Simulation summary

PtTa<sub>2</sub>Se<sub>2</sub>S<sub>4</sub> (C2/m)
functional: r2SCAN+rVV10
elastic constant (C44): 20.8 GPa
elastic constant (C55): 13.3 GPa
elastic constant (C66): 11.5 GPa
elastic constant (C15): 6.3 GPa
elastic constant (C25): -0.4 GPa
elastic constant (C35): 8.2 GPa

FeYBa<sub>2</sub>O<sub>5</sub> (Cmc2<sub>1</sub>)
functional: r2SCAN+U
elastic constant (C11): 190 GPa
elastic constant (C12): 58.2 GPa
elastic constant (C13): 41.6 GPa
elastic constant (C22): 94.8 GPa
elastic constant (C23): 67.9 GPa
elastic constant (C33): 82.0 GPa

K7Nb(SO4)6 (R-3)
functional: r2SCAN meta-GGA
elastic constant (C11): 48.1 GPa
elastic constant (C12): 17.6 GPa
elastic constant (C13): 19.1 GPa
elastic constant (C33): 36.0 GPa
elastic constant (C44): 19.8 GPa
elastic constant (C14): -2.6 GPa

PtZnCuO<sub>4</sub> (Imma)
functional: r2SCAN meta-GGA
elastic constant (C11): 247 GPa
elastic constant (C12): 114 GPa
elastic constant (C13): 133 GPa
elastic constant (C22): 321 GPa
elastic constant (C23): 134 GPa
elastic constant (C33): 213 GPa

Zn<sub>2</sub>Rh<sub>5</sub>V (I4/mmm)
functional: r2SCAN meta-GGA
elastic constant (C11): 357 GPa
elastic constant (C12): 154 GPa
elastic constant (C13): 189 GPa
elastic constant (C33): 286 GPa
elastic constant (C44): 151 GPa
elastic constant (C66): 146 GPa

CuNiAlF6 (P-31c)
functional: r2SCAN+U
elastic constant (C11): 138 GPa
elastic constant (C12): 89.9 GPa
elastic constant (C13): 47.1 GPa
elastic constant (C33): 67.5 GPa
elastic constant (C44): 3.6 GPa
elastic constant (C15): -0.3 GPa

InGaAsP (R3m)
functional: r2SCAN+rVV10
elastic constant (C11): 124 GPa
elastic constant (C12): 41.9 GPa
elastic constant (C13): 38.8 GPa
elastic constant (C33): 147 GPa
elastic constant (C44): 34.3 GPa
elastic constant (C14): -11.1 GPa

Sc6P3SeS2 (C2/m)
functional: r2SCAN meta-GGA
elastic constant (C46): -8.2 GPa

Pd<sub>2</sub>IrSc<sub>8</sub> (C2/m)
functional: r2SCAN meta-GGA
elastic constant (C44): 32.6 GPa
elastic constant (C55): 25.6 GPa
elastic constant (C66): 26.8 GPa
elastic constant (C15): -4.3 GPa
elastic constant (C25): 1.5 GPa
elastic constant (C35): -0.6 GPa

SrNi2B2 (Cmcm)
functional: r2SCAN meta-GGA
elastic constant (C11): 321 GPa
elastic constant (C12): 90.2 GPa
elastic constant (C13): 1.2 GPa
elastic constant (C22): 292 GPa
elastic constant (C23): -2.2 GPa
elastic constant (C33): 156 GPa

GaAu<sub>5</sub>Ca<sub>6</sub> (Immm)
functional: r2SCAN meta-GGA
elastic constant (C44): 25.2 GPa
elastic constant (C55): 18.7 GPa
elastic constant (C66): 25.2 GPa

Mg2Ti4CN (P-3m1)
functional: r2SCAN meta-GGA
elastic constant (C11): 259 GPa
elastic constant (C12): 70.7 GPa
elastic constant (C13): 31.0 GPa
elastic constant (C33): 211 GPa
elastic constant (C44): 41.7 GPa
elastic constant (C14): 3.6 GPa